Computed values

## PdAl2 (Im-3m)
r²SCAN results
shear modulus: 50 GPa
Young's modulus: 131 GPa

## K2SrNpSe4 (P2/m)
r²SCAN+rVV10 shifted to the HSE06 gap results
refractive index at 589 nm (at 38° from c): 2.28
refractive index at 589 nm (along b): 2.49
refractive index at 589 nm (at 20° from a): 2.58

## LiSn2BrCl4 (C2/m), Br vacancy
r²SCAN+rVV10 with HSE06 band edges results
remark: By its imaginary polar vibration the perfect crystal would distort at 0 K, and these numbers are for the undistorted form
transition level above valence band (+1/-1): 2.29 eV
transition level below conduction band (+1/-1): 1.14 eV

## (114)-oriented MnGaAl2As4 surface (I-42m)
r²SCAN results
surface energy: 0.75 J/m2

## tantalum disulphide (TaS2) (P6_3/mmc)
r²SCAN results
remark: the magnetic order is undecided
magnetic moment: 0.24 μB/atom

## dilithium acetylide (Li2C2) (Immm)
diffusion Monte Carlo on cohesion (with LDA's fixed nodes, against r²SCAN) results
correction by diffusion Monte Carlo to the cohesive energy: 0.06 eV per atom

## NaCeSe2 (R-3m)
r²SCAN+rVV10 and HSE06 results
strongest infrared line: 141 cm-1
strongest infrared line's intensity: 647 km/mol
total infrared intensity: 930 km/mol
highest polar longitudinal frequency: 220 cm-1

## Mg3Sb2 (P-3m1), Li on Mg's site, site 1a at 0 0 0, in the growth that favours it most
r²SCAN+rVV10 with HSE06 band edges results
formation energy with Fermi level in mid gap: 0.06 eV

## LiNbIrAl (F-43m)
GGA-PBEsol results
longitudinal speed of sound in a polycrystal: 5.801 km/s
transverse speed of sound in a polycrystal: 3.263 km/s
elastic Debye temperature: 445.7 K

## Y3RhC4 (Immm)
r²SCAN results
interband ε2 (3 eV): 10
interband ε2 (5 eV): 7.7

## Zr2Ni3Ge (P6_3/mmc)
r²SCAN results
unscreened plasma energy of free electrons: 2.64 eV
least unscreened plasma energy over polarisations: 2.41 eV
lowest plasmon: 17.36 eV
plasmonic quality −ε1/ε2 at 633 nm: 0.07
sunlight absorbed by an opaque piece: 40 %
daylight through a 10 nm film: 20 %

## L21 ScAg2In
r²SCAN, from the Fermi surface results
mean plasma frequency: 4.74 eV